We ran r²SCAN on CaZn(CO3)2 (R-3) and found that its average volume per atom is 10.7 Å³ per atom.
When cubic Zr3HfO (Pm-3m) is calculated with MACE-MPA-0 (machine-learned potential), the lowest zone-centre optic mode frequency (negative when imaginary) is 71.25 cm-1.
When B20 GaPt is calculated with r²SCAN, the computed VBM–CBM gap is 0.00 eV. Experimentally, it has a band gap of 0 eV (B20, a metal, no gap).
We ran PBEsol+DMFT at 600 K with a fixed double counting, paramagnetic on orthorhombic Pd11CoTi2HfSc (Amm2) (double counting: fixed, bands: pbesol, kelvin: 600) and found that its paramagnetic DMFT band gap is 0.0 eV, its ratio of the DMFT effective mass to the band mass is 2.09, its Sommerfeld parameter γ per f.u. in dynamical mean-field theory (DMFT) is 54.9 mJ/(mol K²), its largest long-time local moment (z component, paramagnetic DMFT) is 1.10 μB and its largest single-axis instantaneous local moment from dynamical mean-field theory is 1.65 μB.
We ran r2SCAN+U on ZnNiF5 (C2/c) and found that its total magnetic moment per atom is 0.00 μ_B/atom.
We ran r2SCAN+U on orthorhombic WCr2BiO8 (Cmmm) and found that its bulk modulus K is 201 GPa.
When orthorhombic RuCeB2 (Pnma) is calculated with r²SCAN, the perceptual lightness L* is 76, the a* coordinate in CIELAB color space is 0.00, the b* is 0.00 and the metric chroma C*_ab is 0.00.
When orthorhombic LaOSe (Cmce) is calculated with r²SCAN, the bulk modulus K is 88 GPa.
When monoclinic Bi2AgS3Cl (P21/m) is calculated with HSE, the computed minimum vertical gap between the valence and conduction bands is 1.95 eV, the computed fundamental gap including spin–orbit effects is 1.16 eV and the computed spin-orbit-corrected direct band-gap energy is 1.35 eV.
We ran r2SCAN+rVV10 on MoO2F2 (Pmc21) (remark: elastically unstable) and found that its elastic stiffness C44 is 20.3 GPa, its elastic stiffness C55 is -1.1 GPa and its elastic stiffness C66 is -1.1 GPa.
When monoclinic Mo3Te2SSe3 (Cm) is calculated with r2SCAN+rVV10 (remark: doubtful), the CBM effective mass is 0.61 m0.
When rhombohedral Bi2Sr3Se6 (R-3m) is calculated with r2SCAN+rVV10, the effective mass of holes in the a–b plane is 0.55 m0.
We ran r²SCAN on the (100) surface of ZrNb5C4 (C2/m) and found that its WF is 4.18 eV.
We ran r²SCAN on Tc3Ru (P63/mmc) and found that its Tc-site V_zz is -2.57 ×10²¹ V/m², its electric field gradient asymmetry η at the technetium nucleus is 0.59, its Tc quadrupolar coupling magnitude is 8.01 MHz, its Tc NQR frequency ν_NQR (highest line) is 1.30 MHz, its Ru-site V_zz is -0.59 ×10²¹ V/m² and its electric field gradient asymmetry η at the ruthenium nucleus is 0.00.
When the selenium vacancy in rhombohedral InGeSe (R-3m) is calculated with r2SCAN+rVV10 with HSE06 band edges, the number of unpaired electrons per defect of charge 0 is 0.00 and the number of unpaired electrons per defect of charge -1 is 1.
When orthorhombic InSi2P (Pmm2) is calculated with r2SCAN+rVV10 (remark: without LO-TO splitting), the top zone-centre optical mode is 492 cm-1.
When orthorhombic Sn2Ni5Ba (Immm) is calculated with r²SCAN, the D(E_F) is 0.93 per eV per atom.
When cubic SnInY6C2 (Fm-3m) (on the lattice of Y6SnGeC2) is calculated with r²SCAN, the lowest zone-centre optic mode frequency (negative when imaginary) is 61.34 cm-1.
We ran r2SCAN with HSE06 band edges on selenium on a lattice site in cubic C (carbon) (Fd-3m) and found that its E_ZPL (hole capture, initial charge +1) is 2.85 eV, its Franck-Condon shift d_FC for capture of a hole by a center of charge +1 is 0.65 eV, its mean phonon energy E_ph for capture of a hole by the +1 charge state is 93 meV, its HR factor S, lower limit (h⁺ capture, charge state +1) is 6.9, its classical NMP hole-capture barrier (initial charge state +1) is 1.89 eV and its emission peak energy for radiative hole capture in charge state +1 is 2.21 eV.
We ran r²SCAN on monoclinic GaLa3Si (P21/m) and found that its plasma frequency ω_p is 1.58 eV, its v_F,rms is 2.38 ×10⁵ m/s, its ρ_0λ product is 51.4 ×10⁻¹⁶ Ω m², its lowest plasma frequency ω_p is 1.23 eV, its largest principal value of ω_p is 1.92 eV and its electrical resistivity times electron mean free path (ρ·λ) for transport along the best axis is 37.2 ×10⁻¹⁶ Ω m².
We ran r2SCAN+rVV10 on SnWO5 (P21/c) and found that its theoretical density is 7.66 g/cm^3, its energy relative to competing phases is 50 meV/atom and its energy of cohesion is 5.85 eV atom⁻¹.
When Ta4NiPt (P4/mcc) is calculated with r²SCAN, the D(E_F) is 0.72 per eV per atom.
We ran r²SCAN on tetragonal BaN2 (barium diazenide) (I4/mmm) and found that its interband threshold energy E_ib is 0.68 eV, its LSPR quality factor −ε′/ε″ (λ = 633 nm) is 0.82, its solar energy absorption of an opaque layer is 51 %, its T_vis of a 10 nm film is 63 %, its width of the hyperbolic region is 0.29 eV and its average interband contribution to Im(ε) in the 800–2500 nm range is 15.
We ran AMSET without the carriers' screening of phonons (r2SCAN's bands fitted to HSE06's, with spin-orbit coupling) on Te4S (C2) (temperature: 300, bands: hse06, carriers: electrons, doping: 19) and found that its AMSET-calculated electron mobility μ_e at 300 K is 135 cm2/V·s, its second-best-axis μ_n at 300 K computed with AMSET is 136 cm2/V·s, its relative contribution of polar optical phonons to electron scattering in the pure crystal at 300 K is 72 %, its Fröhlich scattering rate for electrons in the pristine material at 300 K is 22.0 per ps, its electron mobility at n = 10¹⁹ cm⁻³ and 300 K (AMSET) is 98 cm2/V·s and its σ (AMSET, n_e = 10¹⁹ cm⁻³, T = 300 K) is 156 S/cm.